First-principles data

| Compound | Space group | Functional | Result |
|---|---|---|---|
| Au2GaAsSe4 | I-4 | HSE06 hybrid DFT | unit cell volume 416.1 Å³; number of formula units Z 2 |
| RbSb₂Se₄ | P1̄ | r2SCAN+rVV10 | cell volume V 418.3 Å³; number of atoms in the cell 14 |